{"compound": "Cd2Ca", "space_group": "P63/mmc, no. 194", "method": "r²SCAN", "V_zz(Ca) [×10²¹ V/m²]": 0.51, "asymmetry parameter of the electric field gradient at Ca": 0.00, "Ca quadrupolar coupling magnitude [MHz]": 0.506, "position of the highest-frequency peak in the calcium NQR spectrum [MHz]": 0.108}
{"compound": "AlRh5", "space_group": "Cmmm, no. 65", "method": "r²SCAN", "V_zz(Al) [×10²¹ V/m²]": -0.41, "asymmetry parameter of the electric field gradient at Al": 0.27, "Al quadrupolar coupling magnitude [MHz]": 1.44, "position of the highest-frequency peak in the aluminum NQR spectrum [MHz]": 0.425}
{"compound": "Sn7Fe2La3", "space_group": "Cmmm, no. 65", "method": "r²SCAN", "V_zz(Fe) [×10²¹ V/m²]": 2.76, "asymmetry parameter of the electric field gradient at Fe": 0.50}
{"compound": "V5Fe4Ru", "space_group": "P4/mmm", "method": "r²SCAN", "V_zz(Ru) [×10²¹ V/m²]": 1.51, "asymmetry parameter of the electric field gradient at Ru": 0.00, "Ru quadrupolar coupling magnitude [MHz]": 16.8, "position of the highest-frequency peak in the ruthenium NQR spectrum [MHz]": 5.05}
{"compound": "Sr2ScRhO5", "space_group": "Cmc21", "method": "r²SCAN", "V_zz(Sc) [×10²¹ V/m²]": 2.88, "asymmetry parameter of the electric field gradient at Sc": 0.75, "Sc quadrupolar coupling magnitude [MHz]": 15.3, "position of the highest-frequency peak in the scandium NQR spectrum [MHz]": 3.08, "V_zz(Rh) [×10²¹ V/m²]": -6.35, "asymmetry parameter of the electric field gradient at Rh": 0.49}
{"compound": "Zn5Zr4Y", "space_group": "P4/mmm, no. 123", "method": "r²SCAN", "V_zz(Y) [×10²¹ V/m²]": -5.33, "asymmetry parameter of the electric field gradient at Y": 0.00}
{"compound": "HfFr2S3", "space_group": "Cmcm, no. 63", "method": "r2SCAN+rVV10", "V_zz(Fr) [×10²¹ V/m²]": -12.2, "asymmetry parameter of the electric field gradient at Fr": 0.54, "V_zz(Hf) [×10²¹ V/m²]": 9.68, "asymmetry parameter of the electric field gradient at Hf": 0.51, "Hf quadrupolar coupling magnitude [MHz]": 789, "position of the highest-frequency peak in the hafnium NQR spectrum [MHz]": 164}
{"compound": "InYSe3", "space_group": "R3m, no. 160", "method": "r2SCAN+rVV10", "V_zz(Y) [×10²¹ V/m²]": 1.93, "asymmetry parameter of the electric field gradient at Y": 0.00, "V_zz(In) [×10²¹ V/m²]": -4.65, "asymmetry parameter of the electric field gradient at In": 0.00, "In quadrupolar coupling magnitude [MHz]": 86.7, "position of the highest-frequency peak in the indium NQR spectrum [MHz]": 14.5}
{"compound": "SnCaSiS4", "space_group": "P21/m, no. 11", "method": "r2SCAN+rVV10", "V_zz(Ca) [×10²¹ V/m²]": -2.31, "asymmetry parameter of the electric field gradient at Ca": 0.74, "Ca quadrupolar coupling magnitude [MHz]": 2.28, "position of the highest-frequency peak in the calcium NQR spectrum [MHz]": 0.459, "V_zz(Sn) [×10²¹ V/m²]": -9.95, "asymmetry parameter of the electric field gradient at Sn": 0.75}
{"compound": "AuSrSi", "space_group": "P213, no. 198", "method": "r²SCAN", "V_zz(Sr) [×10²¹ V/m²]": 1.69, "asymmetry parameter of the electric field gradient at Sr": 0.00, "Sr quadrupolar coupling magnitude [MHz]": 12.4, "position of the highest-frequency peak in the strontium NQR spectrum [MHz]": 2.07}
{"compound": "Ru3Y2", "space_group": "Cmce, no. 64", "method": "r²SCAN", "V_zz(Y) [×10²¹ V/m²]": 4.71, "asymmetry parameter of the electric field gradient at Y": 0.70}
{"compound": "ordered Zr0.25Ti0.75", "space_group": "Pmmn, no. 59", "method": "r²SCAN", "V_zz(Zr) [×10²¹ V/m²]": 4.68, "asymmetry parameter of the electric field gradient at Zr": 0.07, "Zr quadrupolar coupling magnitude [MHz]": 19.9, "position of the highest-frequency peak in the zirconium NQR spectrum [MHz]": 5.97}
{"compound": "RhCoCaGe2", "space_group": "I-4m2, no. 119", "method": "r²SCAN", "V_zz(Ca) [×10²¹ V/m²]": -1.76, "asymmetry parameter of the electric field gradient at Ca": 0.00, "Ca quadrupolar coupling magnitude [MHz]": 1.74, "position of the highest-frequency peak in the calcium NQR spectrum [MHz]": 0.372, "V_zz(Co) [×10²¹ V/m²]": -2.35, "asymmetry parameter of the electric field gradient at Co": 0.08}
{"compound": "Ba2RhGa3", "space_group": "P63/mmc", "method": "r²SCAN", "V_zz(Ga) [×10²¹ V/m²]": -8.15, "asymmetry parameter of the electric field gradient at Ga": 0.60, "Ga quadrupolar coupling magnitude [MHz]": 33.7, "position of the highest-frequency peak in the gallium NQR spectrum [MHz]": 17.8}
{"compound": "Fr2KScCl6", "space_group": "Fm-3m", "method": "r2SCAN+rVV10", "V_zz(Fr) [×10²¹ V/m²]": 0.00, "V_zz(K) [×10²¹ V/m²]": 0.00, "V_zz(Sc) [×10²¹ V/m²]": 0.00, "V_zz(Cl) [×10²¹ V/m²]": 4.46, "asymmetry parameter of the electric field gradient at Cl": 0.00, "Cl quadrupolar coupling magnitude [MHz]": 8.81}
{"compound": "C7H5FeNO5", "space_group": "P21/c, no. 14", "method": "r2SCAN+rVV10", "V_zz(N) [×10²¹ V/m²]": -7.06, "asymmetry parameter of the electric field gradient at N": 0.12, "N quadrupolar coupling magnitude [MHz]": 3.49, "position of the highest-frequency peak in the nitrogen NQR spectrum [MHz]": 2.72, "V_zz(Fe) [×10²¹ V/m²]": 13.2, "asymmetry parameter of the electric field gradient at Fe": 0.82}